{"compound": "monoclinic ordered Sc0.625Al0.125In0.25N", "space_group": "P2", "method": "DFT-PBEsol", "cell volume V [Å³]": 179.3, "number of atoms in the cell": 16}
{"compound": "orthorhombic Zr3NiO", "space_group": "Cmcm", "method": "DFT (r2SCAN)", "unit-cell volume [Å³]": 320.8, "number of atoms in the cell": 20}
{"compound": "Al3B2NAs4", "space_group": "R3m", "method": "DFT (r2SCAN)", "volume of the unit cell (hexagonal axes) [Å³]": 493.6, "number of formula units Z": 3}
{"compound": "orthorhombic YFeAl2", "space_group": "Cmcm", "method": "DFT (r2SCAN)", "volume of the conventional unit cell [Å³]": 295.0, "number of formula units Z": 4}
{"compound": "monoclinic Sr2AuBiO6", "space_group": "C2/m", "method": "MACE-MPA-0 (machine-learned potential)", "unit cell volume [Å³]": 315.2, "number of formula units Z": 2}
{"compound": "orthorhombic TaPt2", "space_group": "Cmcm", "method": "AM05", "cell volume V (12 atoms) [Å³]": 188.9}
{"compound": "monoclinic NaMnF4", "space_group": "C2/c", "method": "hybrid DFT (HSE06)", "cell volume V [Å³]": 327.8, "number of formula units Z": 4, "volume per atom [Å³]": 13.66}
{"compound": "rhombohedral In5P3AsSb", "space_group": "R3m", "method": "GFN1-xTB (tight binding)", "volume of the unit cell (hexagonal axes) [Å³]": 844.5, "number of formula units Z": 3}
{"compound": "orthorhombic Pb3SnS2Se2", "space_group": "Cmmm", "method": "HISS+SOC", "unit cell volume (Z = 2) [Å³]": 430.2, "volume per atom [Å³]": 26.89}
{"compound": "tetragonal ZrAu2", "space_group": "I4/mmm", "method": "RPBE", "unit-cell volume (6 atoms) [Å³]": 117.1, "volume per atom [Å³]": 19.51}
{"compound": "rhombohedral tin arsenide", "space_group": "R3m", "method": "r2SCAN+rVV10", "unit cell volume (hexagonal axes) [Å³]": 346.7, "number of atoms in the cell": 12}
{"compound": "hexagonal Sc3CuS3TeSe", "space_group": "P-6", "method": "DFT-PBE", "unit-cell volume [Å³]": 282.5, "number of atoms in the cell": 9, "volume per atom [Å³]": 31.39}
{"compound": "CdRuTeO6", "space_group": "P-31c", "method": "DFT (r2SCAN)", "conventional cell volume [Å³]": 225.0, "number of atoms in the cell": 18}
{"compound": "V6IrAl", "space_group": "Pm-3", "method": "DFT-PBEsol", "cell volume [Å³]": 106.0, "number of atoms in the cell": 8}
{"compound": "trigonal Ru3CuAl6", "space_group": "P3m1", "method": "DFT-PBEsol", "unit cell volume [Å³]": 152.5, "number of atoms in the cell": 10}
{"compound": "tetragonal Na2MoSe4", "space_group": "I-42m", "method": "DFT (r2SCAN)", "conventional cell volume (14 atoms) [Å³]": 416.5}